Computed values

crystal	space group	case	functional	result
FePd	Pmma, no. 51	-	r2SCAN	energy above hull 44 meV/atom; cohesive energy 4.46 eV/atom; states at Fermi level 0.62 per eV per atom; unenhanced Sommerfeld coefficient 2.94 mJ/(mol K²); density 9.77 g/cm³
ZrMoS2Te2	P-6m2, no. 187	-	PBEsol+DMFT	electronic heat capacity coefficient γ 7.176 mJ/(mol K²)
La2Au4InGe3	P-4m2	-	r2SCAN	energy above hull 13 meV/atom; cohesive energy 4.23 eV/atom; states at Fermi level 0.37 per eV per atom; unenhanced Sommerfeld coefficient 8.7 mJ/(mol K²); density 10.68 g/cm³; formation energy with spin-orbit coupling -0.689 eV/atom
KHgCdF6	P312, no. 149	-	r2SCAN	energy above hull 107 meV/atom; cohesive energy 2.87 eV/atom; states at Fermi level 0.82 per eV per atom; unenhanced Sommerfeld coefficient 17.28 mJ/(mol K²); density 4.73 g/cm³; formation energy with spin-orbit coupling -2.019 eV/atom
CaV(CO3)2	R-3, no. 148	-	r2SCAN+U	vibrational entropy (50 K) 8 J/(mol K); vibrational entropy (100 K) 37 J/(mol K); vibrational entropy (200 K) 104 J/(mol K); vibrational entropy (298 K) 159 J/(mol K); vibrational entropy (600 K) 286 J/(mol K); vibrational entropy (1000 K) 398 J/(mol K)
La2RhGe2	C2/m	-	r2SCAN	energy above hull 50 meV/atom; cohesive energy 5.15 eV/atom; states at Fermi level 0.70 per eV per atom; unenhanced Sommerfeld coefficient 8.20 mJ/(mol K²); density 7.33 g/cm³
HfTiSe2Te2	P2/m	-1% uniaxial strain along [010]	PBEsol+DMFT	electronic heat capacity coefficient γ 3.684 mJ/(mol K²)
SrNiCuGa	R3m, no. 160	-	r2SCAN	energy above hull 4 meV/atom; cohesive energy 3.61 eV/atom; states at Fermi level 0.49 per eV per atom; unenhanced Sommerfeld coefficient 4.64 mJ/(mol K²); density 5.80 g/cm³
YMg3Ni8	R3m, no. 160	-	r2SCAN	energy above hull 15 meV/atom; cohesive energy 4.11 eV/atom; states at Fermi level 1.01 per eV per atom; unenhanced Sommerfeld coefficient 28.4 mJ/(mol K²); density 6.52 g/cm³
CoPTe	P21/c, no. 14	-	PBEsol+DMFT	electronic heat capacity coefficient γ 0.501 mJ/(mol K²)
VRuPtAu	Pmmm, no. 47	+3% biaxial strain in the (100) plane	PBEsol+DMFT	electronic heat capacity coefficient γ 19.184 mJ/(mol K²)
Au3In2Sb	Cmcm	-	r2SCAN	energy above hull 4 meV/atom; cohesive energy 3.14 eV/atom; states at Fermi level 0.31 per eV per atom; unenhanced Sommerfeld coefficient 4.38 mJ/(mol K²); density 11.46 g/cm³; formation energy with spin-orbit coupling -0.212 eV/atom